{"compound": "Ga₃AlN₄ (gallium aluminum nitride)", "space_group": "P-43m", "system": "point defect Hᵢ, in the growth that favours it most", "method": "r2SCAN with HSE06 band edges", "energy of formation for net charge +1 with the electron chemical potential at the VBM [eV]": 0.06, "energy of formation for net charge -1 with the electron chemical potential at the VBM [eV]": 5.66}
{"compound": "BaTeS₃", "space_group": "Pnma", "system": "point defect V_{Te}, in the growth that favours it most", "method": "r2SCAN+rVV10 with HSE06 band edges", "energy of formation for net charge -4 with the electron chemical potential at the VBM [eV]": 8.85}
{"compound": "Na2CuH3", "space_group": "Cmce", "system": "Co on Cu's site, in equilibrium with the phases into which the crystal would decompose", "method": "r2SCAN with HSE06 band edges", "energy of formation for net charge +2 with the electron chemical potential at the VBM [eV]": -0.02, "energy of formation for net charge +1 with the electron chemical potential at the VBM [eV]": 0.16, "energy of formation for net charge 0 with the electron chemical potential at the VBM [eV]": 1.50, "energy of formation for net charge -1 with the electron chemical potential at the VBM [eV]": 4.21, "energy of formation for net charge -2 with the electron chemical potential at the VBM [eV]": 7.86}
{"compound": "cubic tripotassium antimonide", "space_group": "Fm-3m", "system": "point defect Se_{Sb}, in the growth that favours it most", "method": "r2SCAN+rVV10 with HSE06 band edges", "energy of formation for net charge +1 with the electron chemical potential at the VBM [eV]": -0.52, "energy of formation for net charge 0 with the electron chemical potential at the VBM [eV]": 0.94}
{"compound": "zinc-blende gallium monoarsenide", "system": "point defect Si_{As}, in the growth that favours it most", "method": "r2SCAN with HSE06 band edges", "energy of formation for net charge 0 with the electron chemical potential at the VBM [eV]": 0.90, "energy of formation for net charge -1 with the electron chemical potential at the VBM [eV]": 0.93}
{"compound": "AgCu₂NbSe₄ (silver copper niobium selenide)", "space_group": "P-42m", "system": "vanadium substituting for Nb, in the growth that favours it most", "method": "r2SCAN+rVV10 with HSE06 band edges", "energy of formation for net charge 0 with the electron chemical potential at the VBM [eV]": 0.17, "energy of formation for net charge -1 with the electron chemical potential at the VBM [eV]": 1.84, "energy of formation for net charge -2 with the electron chemical potential at the VBM [eV]": 4.22}
{"compound": "LiN₃ (lithium azide)", "space_group": "C2/m", "system": "point defect Hᵢ, in the growth that favours it most", "method": "r2SCAN with HSE06 band edges", "energy of formation for net charge +1 with the electron chemical potential at the VBM [eV]": -0.11, "energy of formation for net charge 0 with the electron chemical potential at the VBM [eV]": 1.97, "energy of formation for net charge -1 with the electron chemical potential at the VBM [eV]": 5.00}
{"compound": "bixbyite dysprosium sesquioxide", "system": "point defect Feᵢ, in the growth that favours it most", "method": "r2SCAN with HSE06 band edges", "remark": "further charges may be stable", "energy of formation for net charge -2 with the electron chemical potential at the VBM [eV]": 15.20}